DFT results

When Hf3NiN (Cmcm) is calculated with r²SCAN+rVV10, the conventional cell volume (Z = 4) is 306.6 Å³.
We ran r²SCAN on defect chalcopyrite mercury thiogallate and found that its cell volume is 320.7 Å³ and its number of formula units Z is 2.
We ran r²SCAN+rVV10 on BeB12N2 (R-3m) and found that its volume of the unit cell (hexagonal axes) is 322.6 Å³ and its number of atoms in the cell is 45.
When CoFe2Ni2 (R-3m) is calculated with GGA-PBEsol, the unit cell volume (hexagonal axes, Z = 3) is 160.1 Å³.
When Mg3PdSr (P4/mbm) is calculated with r²SCAN, the volume of the unit cell is 497.4 Å³, the number of formula units Z is 4 and the volume per atom is 24.87 Å³.
When CuNiSn (P42/mmc) is calculated with r²SCAN, the conventional cell volume (6 atoms) is 96.90 Å³.
When HfO6Sc2Sr (Imm2) is calculated with r²SCAN+rVV10, the cell volume V is 251.3 Å³ and the number of formula units Z is 2.
When MnO3V (Cc) is calculated with r²SCAN, the cell volume V (20 atoms) is 201.6 Å³ and the volume per atom is 10.08 Å³.
When PdAg4Cd2Zn (R-3m) is calculated with MACE-MPA-0 (machine-learned potential), the volume of the unit cell (hexagonal axes, 24 atoms) is 430.0 Å³.
We ran r²SCAN on Cu5Sn (P2/m) and found that its cell volume V is 78.87 Å³, its number of formula units Z is 1 and its volume per atom is 13.15 Å³.
When 3R-CuO2Sc is calculated with GGA-PBEsol, the unit cell volume (hexagonal axes) is 151.3 Å³, the number of formula units Z is 3 and the volume per atom is 12.61 Å³.
When Br6InRh (C2) is calculated with HSE06+D3, the unit cell volume (Z = 2) is 475.7 Å³ and the volume per atom is 29.73 Å³.